Simulation summary

Compound	Space group	Case	Theory	Remark	Result
Pt$_{4}$Mg$_{8}$B	Fd-3m, No. 227	-	DFT (r2SCAN)	-	vibrational entropy (50 K) 47 J/(mol K); vibrational entropy (100 K) 139 J/(mol K); vibrational entropy (200 K) 296 J/(mol K); vibrational entropy (298 K) 408 J/(mol K); vibrational entropy (600 K) 623 J/(mol K); vibrational entropy (1000 K) 785 J/(mol K)
BaNi2In5	Immm	-	DFT (r2SCAN)	-	energy above hull 28 meV/atom; cohesive energy 3.28 eV/atom; states at Fermi level 0.31 per eV per atom; unenhanced Sommerfeld coefficient 5.92 mJ/(mol K²); density 7.51 g/cm³
Zn$_{2}$Si$_{2}$AsP$_{3}$	C2, No. 5	-	r²SCAN, harmonic	-	ratio of the lowest phonon gap's upper edge to its lower (1 if there is no gap) by r2SCAN 1.16; zero-point energy by r2SCAN 50.1 meV per atom; vibrational entropy at 298 K by r2SCAN 196.0 J/(mol K)
Co3Ni	I4/mmm	-	PBEsol+DMFT	-	electronic heat capacity coefficient γ 58.64 mJ/(mol K²)
NiCo$_{2}$V	R-3m, No. 166	-	PBEsol+DMFT	-	electronic heat capacity coefficient γ 14.692 mJ/(mol K²)
PaYCeO$_{6}$	Imm2, No. 44	-	r²SCAN, quasi-harmonic to first order, at constant pressure, with the electrons' part, if any	-	heat capacity at constant pressure at 300 K by r2SCAN 185.4 J/(mol K)
Lu$_{3}$BC$_{3}$	Cmcm, No. 63	-	DFT (r2SCAN)	-	energy above hull 0.0 meV/atom; cohesive energy 6.64 eV/atom; states at Fermi level 0.11 per eV per atom; unenhanced Sommerfeld coefficient 1.75 mJ/(mol K²); density 9.81 g/cm³
Al$_{5}$Ru$_{4}$Co	P4/mmm, No. 123	-	DFT (r2SCAN)	-	energy above hull 14 meV/atom; cohesive energy 5.46 eV/atom; states at Fermi level 0.69 per eV per atom; unenhanced Sommerfeld coefficient 16.3 mJ/(mol K²); density 7.68 g/cm³
Ti2Cl3Br3	Amm2	+1.5% biaxial strain in the (010) plane	PBEsol+DMFT	-	electronic heat capacity coefficient γ 36.256 mJ/(mol K²)
InRhZrMg	F-43m, No. 216	(110)-oriented surface, 4.6 Å thin film	PBEsol+DMFT	-	electronic heat capacity coefficient γ 12.104 mJ/(mol K²)
Au$_{3}$Ba	R-3m, No. 166	-	DFT (r2SCAN)	-	energy above hull 47 meV/atom; cohesive energy 3.68 eV/atom; states at Fermi level 0.26 per eV per atom; unenhanced Sommerfeld coefficient 2.48 mJ/(mol K²); density 11.5 g/cm³; formation energy with spin-orbit coupling -0.593 eV/atom
Ga$_{2}$CaBa$_{2}$	R-3m, No. 166	-	DFT (r2SCAN)	-	energy above hull 49 meV/atom; cohesive energy 2.74 eV/atom; states at Fermi level 0.46 per eV per atom; unenhanced Sommerfeld coefficient 5.45 mJ/(mol K²); density 4.41 g/cm³
NdNi4Si	Cmmm	-	PBEsol+DMFT	-	electronic heat capacity coefficient γ 12.030 mJ/(mol K²)
In$_{4}$Fe	Im-3m, No. 229	-	PBEsol+DMFT	-	electronic heat capacity coefficient γ 40.085 mJ/(mol K²)
ordered ScGe$_{0.5}$Si$_{0.5}$	P2$_{1}$/m, No. 11	-	DFT (r2SCAN)	-	energy above hull 8 meV/atom; cohesive energy 5.02 eV/atom; states at Fermi level 0.46 per eV per atom; unenhanced Sommerfeld coefficient 2.18 mJ/(mol K²); density 4.27 g/cm³
GaFe$_{6}$Ge$_{2}$	P-62m, No. 189	-	PBEsol+DMFT	-	electronic heat capacity coefficient γ 202.05 mJ/(mol K²)
Ca$_{4}$P$_{6}$N$_{12}$S	I-43m, No. 217	-	DFT (r2SCAN)	-	isochoric heat capacity (50 K) 44 J/(mol K); isochoric heat capacity (100 K) 129 J/(mol K); isochoric heat capacity (200 K) 264 J/(mol K); isochoric heat capacity (298 K) 354 J/(mol K); isochoric heat capacity (600 K) 485 J/(mol K); isochoric heat capacity (1000 K) 536 J/(mol K)
NiGa4Al	I4/mcm	-	DFT (r2SCAN)	-	energy above hull 48 meV/atom; cohesive energy 3.46 eV/atom; states at Fermi level 0.17 per eV per atom; unenhanced Sommerfeld coefficient 2.46 mJ/(mol K²); density 6.49 g/cm³
Ti$_{3}$C$_{2}$N	Immm, No. 71	-	PBEsol+DMFT	-	electronic heat capacity coefficient γ 3.876 mJ/(mol K²)
MoVTi$_{3}$	P2$_{1}$/m, No. 11	-	DFT (r2SCAN)	-	energy above hull 8 meV/atom; cohesive energy 4.92 eV/atom; states at Fermi level 0.97 per eV per atom; unenhanced Sommerfeld coefficient 11.40 mJ/(mol K²); density 5.96 g/cm³
Au$_{3}$Cu$_{2}$Pd$_{4}$	C2/m, No. 12	-	DFT (r2SCAN)	-	energy above hull 35 meV/atom; cohesive energy 3.92 eV/atom; states at Fermi level 0.40 per eV per atom; unenhanced Sommerfeld coefficient 8.46 mJ/(mol K²); density 14 g/cm³; formation energy with spin-orbit coupling -0.098 eV/atom
amorphous 64HfO$_{2}$-24ZrO$_{2}$-12MgO (mol%)	-	-	r²SCAN+rVV10	a learned potential made the glass	vibrational entropy at 300 K 2.36 k_B per atom; zero-point energy 68.0 meV/atom
GaMn	R-3m, No. 166	-	DFT (r2SCAN)	-	isochoric heat capacity (50 K) 13.6 J/(mol K); isochoric heat capacity (100 K) 31.8 J/(mol K); isochoric heat capacity (200 K) 44.0 J/(mol K); isochoric heat capacity (298 K) 47.0 J/(mol K); isochoric heat capacity (600 K) 49.2 J/(mol K); isochoric heat capacity (1000 K) 49.6 J/(mol K)
GaNi$_{5}$P	P4/mmm, No. 123	-	PBEsol+DMFT	-	electronic heat capacity coefficient γ 3.325 mJ/(mol K²)